compound, symmetry, functional, result
TaPd12In3, P4/mmm, r²SCAN, volume of the conventional unit cell (Z = 1) 252.6 Å³
In1 O5 P1 Zn1, "Pnnm, #58", r2SCAN+rVV10, cell volume V 423.7 Å³; number of formula units Z 4; volume per atom 13.24 Å³
As7 Sb1, "R3, #146", r2SCAN+rVV10, unit cell volume (hexagonal axes) 593.0 Å³; number of atoms in the cell 24; volume per atom 24.71 Å³
Be2 C2 Ta1 V1, "P6̄m2, #187", GGA-PBE, unit cell volume 52.33 Å³; number of atoms in the cell 6; volume per atom 8.721 Å³
cubic CsPbCl₃, "Pm3̄m, #221", r2SCAN+D4, cell volume V (Z = 1) 180.7 Å³
Ag4TaVP2O12, Cm, GGA-PBEsol, unit cell volume 510.6 Å³; number of atoms in the cell 40
PbTiO3, R3m, r2SCANh, "volume of the unit cell (hexagonal axes, 15 atoms) 186.6 Å³; volume per atom 12.44 Å³"
RbNaCdTe2, I-4m2, r2SCAN+D3(BJ), unit cell volume 339.9 Å³; number of formula units Z 2
Ca2ZrN2, P-3m1, r2SCAN+rVV10, conventional cell volume (Z = 1) 86.00 Å³; volume per atom 17.20 Å³
Al3 C5 Hf3, "R3m, #160", r²SCAN, "volume of the conventional unit cell (hexagonal axes, Z = 3) 393.7 Å³"
Cs1 Mo2 O6, "R3m, #160", r2SCAN+rVV10, "unit cell volume (hexagonal axes, 54 atoms) 820.3 Å³"
C2 Nb1 Ta1, "Imma, #74", DFT-LDA, volume of the unit cell 347.1 Å³; number of atoms in the cell 32
Fe4 Ga1 V3, "Im3̄m, #229", r²SCAN, conventional cell volume 203.0 Å³; number of formula units Z 2; volume per atom 12.69 Å³
WRu2Ge, P4/mmm, GGA-PBEsol, unit cell volume 55.66 Å³; number of atoms in the cell 4
Ge3 Sc1, "Cmcm, #63", r²SCAN, unit-cell volume (Z = 4) 295.5 Å³
Al3 As1 S3 Sc1, "Immm, #71", GGA-PBEsol, cell volume V (Z = 2) 280.6 Å³; volume per atom 17.54 Å³
In3 Sb1 Te2, "Immm, #71", r2SCAN+rVV10, conventional cell volume (Z = 2) 346.1 Å³
LiRuGa2, Fm-3m, PET-MAD-S 1.6 (machine-learned potential), unit-cell volume (Z = 4) 216.3 Å³; volume per atom 13.52 Å³
Cd1 Pb1 Se4 Sn2, "Cmmm, #65", GGA-PBEsol, unit-cell volume (16 atoms) 412.6 Å³; volume per atom 25.79 Å³
C1 Ni2 Ta4, "Fd3̄m, #227", r²SCAN, cell volume 1567 Å³; number of formula units Z 16
N2 Sc1 Ta1, "P4/mmm, #123", r²SCAN, unit-cell volume 43.04 Å³; number of atoms in the cell 4
TaVGe, I4/mmm, r2SCAN+rVV10, unit cell volume (12 atoms) 180.9 Å³
Br4 Cl2 K1 Mg1 Sb1, "C2, #5", GGA-PBEsol, unit cell volume (18 atoms) 584.0 Å³; volume per atom 32.45 Å³
Ni1 Pd1, "Pmmn, #59", GGA-PBEsol, volume of the conventional unit cell 50.55 Å³; number of formula units Z 2
Al2 In1 P3, "Immm, #71", rev-vdW-DF2, unit cell volume 214.4 Å³; number of atoms in the cell 12; volume per atom 17.86 Å³
H5 Rh1 Sr2, "I4mm, #107", GGA-PBEsol, unit-cell volume (Z = 2) 213.9 Å³; volume per atom 13.37 Å³
F12 Mn3 Na2, "P312, #149", r2SCAN+U, volume of the conventional unit cell 208.4 Å³; number of atoms in the cell 17
As4 Cd1 Mg3 Zn2, "P4₂mc, #105", r²SCAN, volume of the unit cell 912.0 Å³; number of atoms in the cell 40
Ba2 S6 Sn1 Ti1, "Fm3̄m, #225", MACE-MPA-0 (machine-learned potential), volume of the conventional unit cell (40 atoms) 960.7 Å³
wurtzite InN, -, r2SCAN+rVV10, unit cell volume 61.88 Å³; number of atoms in the cell 4
Au3CuSn4, C2/m, GGA-PBE, cell volume V 363.2 Å³; number of atoms in the cell 16; volume per atom 22.70 Å³
Cu2CdGeTe2Se2, Fmm2, SG4, volume of the unit cell (32 atoms) 805.2 Å³; volume per atom 25.16 Å³